Sn8Ge7C (space group No. 216) was studied in PBEsol, where its conventional cell volume (Z = 4) equals 1709 Å³.
GeSSe (space group I212121) was studied in PET-MAD-S 1.6 (machine-learned potential), where its volume of the conventional unit cell (12 atoms) equals 314.2 Å³ and its volume per atom equals 26.19 Å³.